Computed values

[WC] MnRuRhGe (F-43m) (remark: other calculations of this phase find no net moment): net magnetic moment = 4.03 μB/formula unit
[HSE06@PBE] antifluorite K2ReCl6 (Fm-3m) (remark: not the ground state): net magnetic moment = 3.00 μB per formula unit
[LDA] TiIrAl2 (I4/mmm) (remark: another spin order may be lower): net magnetic moment per formula unit = 1.28 μB
[r2SCAN] Mn5Cu (Cmmm) (remark: doubtful: the cell isn't fully relaxed; another spin order may be lower): total magnetic moment per formula unit = 18.60 μB